DFT results

According to PBEsol+SOC, EuAgSF (space group #129) (remark: another spin order may be lower) has a magnetic moment of 6.87 μB/formula unit. At the r²SCAN level, YAl3O6 (space group Cmcm) shows a magnetic moment of 0.00 μB/formula unit. According to r²SCAN, CuS (space group Amm2) has a magnetic moment of 0.00 μB/formula unit. According to r²SCAN, Ba7ZnTa32O88 (space group #149) has a magnetic moment of 0.00 μB/formula unit. At the r2SCAN+rVV10 level, MgFe(OH)4 (space group #164) shows a magnetic moment of 0.00 μB/formula unit. According to r2SCAN+U, CoIn2NpO8 (space group #12) has a magnetic moment of 0.00 μB/formula unit. According to r²SCAN, CsLiBe2As2 (space group #164) has a magnetic moment of 0.00 μB/formula unit. According to r²SCAN, TiMnCo4Ge2 (space group Amm2) has a magnetic moment of 7.00 μB/formula unit. According to r2SCAN+rVV10, Rb3ZrS3 (space group C2/m) has a magnetic moment of 0.00 μB/formula unit. At the r²SCAN level, LaCo2 (space group P6/mmm) shows a magnetic moment of 0.00 μB/formula unit. At the r²SCAN level, Fe3Sn (space group #194) shows a magnetic moment of 7.96 μB/formula unit. At the r²SCAN level, K2Na2BaSrO4 (space group P-3m1) shows a magnetic moment of 0.00 μB/formula unit. According to AM05, VRuCoIn (space group P4mm) (remark: another spin order may be lower) has a magnetic moment of 1.08 μB/formula unit. According to r2SCANh, ZnTiN2 (space group #156) has a magnetic moment of 0.00 μB/formula unit. According to BLYP, Sc3Cu4 (space group I4/mmm) (remark: other calculations of this phase find no net moment) has a magnetic moment of 0.76 μB/formula unit. At the HISS level, KEuPdO3 (space group C2/m) shows a magnetic moment of 6.0 μB/formula unit. At the r²SCAN level, Ti2WCr3 (space group P4/mmm) (remark: another spin order may be lower) shows a magnetic moment of 3.52 μB/formula unit. At the HSE06+D3 level, Ag2SnSeS2 (space group #36) shows a magnetic moment of 0.00 μB/formula unit. At the r²SCAN level, Mo5Si2N8 (space group #160) shows a magnetic moment of 0.00 μB/formula unit. According to GGA-PBEsol, Y4SiSe3 (space group R-3m) has a magnetic moment of 0.00 μB/formula unit. At the r²SCAN level, K2AuBi (space group #63) shows a magnetic moment of 0.00 μB/formula unit. At the GGA-PBE level, NaSnSb (space group #186) shows a magnetic moment of 0.00 μB/formula unit. At the TPSS level, MnCl3 (space group #148) shows a magnetic moment of 4.0 μB/formula unit. According to PBE0, Mg3B4O9 (space group #15) has a magnetic moment of 0.00 μB/formula unit.